Computed values

Formula & Symmetry & System & Theory & Remark & Result \\
\hline
FeSSe & P2$_1$3, No. 198 & (001) slab, 8.3 Å slab & GGA-PBEsol & - & surface ionisation energy 4.88 eV \\
C$_9$H$_7$AgBF$_4$N$_7$ & P2$_1$/m, No. 11 & (001) slab, terminated by 2 F, with B beneath, from the bulk band edges & HSE & - & surface ionisation energy 7.18 eV \\
GaInSe$_2$ & P3m1, No. 156 & 2D form, 1 layer thick & r2SCAN+D3(BJ) & doubtful & surface ionisation energy 6.05 eV \\
NaCuO2 & C2/m & (10-1) surface & r²SCAN & - & surface ionisation energy 5.59 eV \\
YO(OH) & P21/m & (100) surface, ending in H over 2 O, from the bulk band edges & HSE & - & surface ionisation energy 6.01 eV \\
phenacite-type GeO$_4$Zn$_2$ & - & (10-11) slab, O-terminated, with Zn, Ge, O, Zn (out of ZnO) and 2 O beneath, from the bulk band edges & HSE & - & surface ionisation energy 8.66 eV \\
NiY$_{2}$BaO$_{5}$ & Immm & (0 1 0) surface, outermost layer 2 O, subsurface BaY$_{2}$NiO, from the bulk band edges & HSE & - & surface ionisation energy 6.18 eV \\
wurtzite BeTe & P63mc & (10-10) surface, ending in BeTe over BeTe, from the bulk band edges & HSE & - & surface ionisation energy 5.57 eV \\
CsRhSe$_2$ & P-3m1, No. 164 & (11-20) slab, 9.7 Å slab & r2SCAN+D3(BJ)-ATM & - & surface ionisation energy 3.08 eV \\
Zn$_2$Fe(PO$_4$)$_2$·4H$_2$O & P2$_1$/c, No. 14 & (102) slab, O-terminated, with H beneath, from the bulk band edges & r2SCAN+U & - & surface ionisation energy 6.01 eV \\
AsDyTe & Pnma, No. 62 & (102) slab, As-terminated, with Te beneath, from the bulk band edges & r²SCAN & 4f levels left out & surface ionisation energy 5.05 eV \\
BCuSSe & Cc, No. 9 & (20-1) slab, CuS-terminated, with B beneath, from the bulk band edges & r²SCAN & - & surface ionisation energy 5.03 eV \\
AlN$_2$Sc & - & slab cut parallel to the (001) plane, slab thickness ca. 8 Å, Miller indices {100} in the underlying cubic lattice, Y substitution at the outermost Sc positions & GGA-PBEsol & - & ionisation energy 1.20 eV \\
BBiS$_3$ & R-3, No. 148 & (0001) slab & r2SCAN+rVV10 & - & surface ionisation energy 6.37 eV \\
LiPSr & P6$_3$/mmc, No. 194 & (0001) slab, terminated by half a layer of Sr, with LiP beneath, from the bulk band edges & r²SCAN & The ionisation energy lies outside the usual range, so it may be wrong & surface ionisation energy 1.59 eV \\
Ca$_2$O$_{16}$Ti$_7$ & R-3, No. 148 & (0001) slab, terminated by 3 O, with 3 Ti beneath, from the bulk band edges & r²SCAN & - & surface ionisation energy 7.53 eV \\
Cd$_4$HgSeTe$_4$ & Cm, No. 8 & (010) slab, 4.5 Å slab & GGA-PBEsol & - & surface ionisation energy 5.35 eV \\
Pr3RuO7 & Amm2 & (100) surface, ending in 2 O over PrRu, from the bulk band edges & r²SCAN & 4f levels left out & surface ionisation energy 5.42 eV \\
Li$_6$O$_6$U & R-3m, No. 166 & (10-11) slab, 10.3 Å slab & r2SCAN+SOC & - & surface ionisation energy 4.66 eV \\
O$_3$RuSr & P2$_1$/m, No. 11 & (001) slab, O-terminated, with Sr beneath, from the bulk band edges & r²SCAN & - & surface ionisation energy 5.01 eV \\
O$_2$Pb & P-3m1, No. 164 & (0001) slab & r²SCAN & - & surface ionisation energy 8.32 eV \\
La2AuP2O & C2/m & (110) surface, 4.0 Å film & GGA-PBEsol & - & surface ionisation energy 4.14 eV \\
BaPb$_2$S$_3$ & Immm, No. 71 & (130) slab & r2SCAN+rVV10 & - & surface ionisation energy 4.38 eV \\
Sr3Ga2As4 & C2/c & (10-1) surface, ending in Ga over As, from the bulk band edges & r2SCAN+rVV10 & - & surface ionisation energy 3.66 eV \\
Cu$_2$C$_5$NH$_4$SCl & Pc, No. 7 & (010) slab, Cl-terminated, with Cu and Cu beneath, from the bulk band edges & r²SCAN & - & surface ionisation energy 5.15 eV \\
SrMg2As2 & P-3m1 & (10-11) surface, 13.5 Å film & HSE & - & surface ionisation energy 4.16 eV \\
H$_2$MgO$_8$Se$_2$ & P2$_1$/c, No. 14 & (001) slab, O-terminated, with H, O (out of SeO), Se (out of SeO), O and O beneath, from the bulk band edges & HSE & - & surface ionisation energy 9.56 eV \\
I$_2$Te$_2$Th & C2/m, No. 12 & (001) slab, Te-terminated, with 2 I beneath, from the bulk band edges & HSE & - & surface ionisation energy 5.81 eV \\
Ba$_2$CaO$_6$Se & Fm-3m, No. 225 & (100) slab, CaSeO$_4$-terminated, with O beneath, from the bulk band edges & HSE & - & surface ionisation energy 6.45 eV \\
SSe$_3$Zr$_2$ & Pmn2$_1$, No. 31 & 2D form, 1 layer thick & r2SCAN+D3(BJ) & - & surface ionisation energy 6.07 eV \\
KBiTe2 & R-3m & (11-20) surface, 9.0 Å film & r2SCAN+D4 & - & surface ionisation energy 4.71 eV \\
HgLiTe$_2$Tl & C2/m, No. 12 & (001) slab, 9.1 Å slab & HSE & - & surface ionisation energy 5.14 eV \\